InAuCa [No. 194] was studied in DFT (r2SCAN), where its σ_abs/V for a small spherical nanoparticle in water at λ = 400–700 nm equals 29 μm²/μm³ and its σ_abs/V for a small spherical nanoparticle in water at λ = 700–1350 nm equals 5.7 μm²/μm³.
Within DFT (r2SCAN), In4AuIr [No. 123] is found to have a σ_abs/V for a small spherical nanoparticle in water at λ = 400–700 nm of 20 μm²/μm³ and a σ_abs/V for a small spherical nanoparticle in water at λ = 700–1350 nm of 3.7 μm²/μm³.